Simulation summary

Formula & Symmetry & Theory & Mean distance from the Zr site to its 4 nearest neighbours [Å] \\
\hline
BaSrZrS$_{4}$ & P2$_{1}$/m, No. 11 & DFT (r2SCAN) & 2.392 \\